Calculated properties

r²SCAN+rVV10 predicts that Cs2Ce2Se3S (P3m1) has a ΔE_f of -2.05 eV per atom.

HSE06 hybrid DFT gives LiPaNS (R-3m) a calculated direct band gap of 0.71 eV.

r2SCAN meta-GGA gives MgAl2GeO6 (R3) a cell volume per atom of 9.0 Å^3/atom.

BEEF-vdW predicts that SrAuSi3 (I4mm) has a cell volume per atom of 19.8 Å^3/atom.

HISS gives the (11-20) BaIrNiCu surface (R3m) (4.2 Å film) (remark: doubtful: it includes the strain energy of another functional's geometry) a γ_surf of 1.01 J m-2.

r²SCAN+rVV10 gives Cmcm Y3Ge4(001) deposited on Fm-3m YH2(111) a work of separation per unit area of 1.55 J m-2, a smallest cross-interface atomic separation of 2.18 Å and a V_CPD of 1.35 eV.

PBEsol+DMFT at 600 K with a fixed double counting gives CrRu4Ga3 (I4/mmm) (double counting: fixed, kelvin: 600) a magnetic-ion contribution to the states at the poorer edge of the DMFT gap (0 if there is no gap or a wide band sets it) of 0.00 %.

HSE06 hybrid DFT gives beryllium diffusing interstitially in WSe2 (P63/mmc) (bulk 2H, charge state +2) a 2D migration barrier in the (0 0 1) plane of 0.80 eV.

r²SCAN+D3(BJ)-ATM gives Ga3SbAs2 (I-4m2) a calculated direct gap E_g,dir of 0.530 eV.

HSE06 with spin–orbit coupling predicts that the junction between Mg0.375Cd0.125Zn0.5O and ZnO on ZnO(10−10) (remark: this method failed a lab check: barrier for holes) has a valence band step from ZnO to Mg0.375Cd0.125Zn0.5O of -0.366 eV.

r²SCAN+U gives A-site-ordered spinel LiFeCr4O8 (at 600 K) a phonon frequency below which 50% of the heat is carried for a grain size of 100 nm of 113 cm^-1 and a phonon frequency below which 90% of the heat is carried for a grain size of 100 nm of 249 cm^-1.

r²SCAN with HSE06 band edges predicts that ScRe2 on GaN(000-1) (remark: this method failed its lab check) has a barrier height Φ_Bn of -0.35 eV and a barrier height Φ_Bp of 3.50 eV.